DFT results

K2I3Br (C2/m) was studied in DFT (PBEsol), where its average Br nearest-neighbor distance equals 2.727 angstrom and its average I nearest-neighbor distance equals 3.015 angstrom.